First-principles data

a-Ni-Pd (20 at.% Pd, balance Ni) by r2SCAN (remark: a learned potential made the glass; this method failed its lab check) -> phonon thermal conductivity at 300 K 0.85 W/m-K
a-Co-P (25 at.% P, balance Co) by r2SCAN (remark: a learned potential made the glass; this method failed its lab check) -> phonon thermal conductivity at 300 K 0.83 W/m-K